First-principles data

cubic perovskite BaNbO3 (Pm-3m) / DFT (PBEsol) / conventional cell volume 67.85 Å³ / number of formula units Z 1
hexagonal TmHgPb intermetallic (No. 189) / r2SCAN meta-GGA / conventional cell volume 231.8 Å³ / number of formula units Z 3
monoclinic strontium tin sulfide SrSnS2 (No. 8) / HSE06 hybrid DFT / conventional cell volume 214.4 Å³ / number of formula units Z 2
CuAlSe2 (P42/m) / DFT (PBEsol) / conventional cell volume 198.2 Å³ / number of atoms in the cell 8
hexagonal tantalum cobalt silicide TaCo3Si2 (No. 191) / DFT (PBE) / conventional cell volume 73.56 Å³ / number of formula units Z 1 / volume per atom 12.26 Å³
tetragonal ordered Hf0.5Ti0.5O2 (No. 119) / DFT (PBE) / conventional cell volume (12 atoms) 153.9 Å³ / volume per atom 12.82 Å³
B20 CoSi (P213) / PET-OMAD-S (machine-learned potential) / conventional cell volume (8 atoms) 84.30 Å³
InAl3N2Sb2 (Cm) / HSE06 hybrid DFT / conventional cell volume 328.6 Å³ / number of formula units Z 2 / volume per atom 20.53 Å³
trigonal copper technetium oxide CuTcO4 (No. 152) / r2SCAN+U+rVV10 / conventional cell volume 270.4 Å³ / number of formula units Z 3
pyrochlore Lu2Zr2O7 (Fd-3m) / r2SCAN+rVV10 / conventional cell volume (Z = 8) 1114 Å³
VCoAs (P4/nmm) / N12 / conventional cell volume (Z = 2) 74.93 Å³ / volume per atom 12.49 Å³
Nb3Br8 (P-3m1) / r2SCAN+D3(BJ)-ATM / conventional cell volume (22 atoms) 572.7 Å³ / volume per atom 26.03 Å³
trigonal yttrium scandium aluminum nitride YScAlN3 (No. 156) / SevenNet-l3i5 (machine-learned potential) / conventional cell volume (6 atoms) 69.43 Å³ / volume per atom 11.57 Å³
tetragonal ZrAu4 intermetallic (No. 87) / DFT (PBE) / conventional cell volume 184.1 Å³ / number of atoms in the cell 10
Cs2AgSbCl6 double perovskite / r2SCAN meta-GGA / conventional cell volume (Z = 4) 1223 Å³
zinc-blende InP (No. 216) / DFT (PBEsol) / conventional cell volume 203.2 Å³ / number of atoms in the cell 8